First-principles data

When the 119Sn Mössbauer spectrum of As2 S3 Sc6 Sn1 in C2/m is calculated with DFT-r2SCAN, the isomer shift against CaSnO3 or SnO2 (Sn) is 1.99 mm/s, the quadrupole splitting (Sn) is -0.72 mm/s, the field gradient Vzz (Sn) is 8.33 ×10²¹ V/m² and the field gradient's asymmetry (Sn) is 0.48.